DFT results

At the r²SCAN+rVV10 level, Ag2PtBr5 [Cmcm] shows an average Ag Bader charge of 0.51 e, an average Pt Bader charge of 0.53 e and an average Br Bader charge of -0.31 e.